* Pmc21 AlGaN2(010) on Fm-3m ZrN(100): r²SCAN+rVV10 (remark: this method missed its lab check) static permittivity of the film along the normal 8.77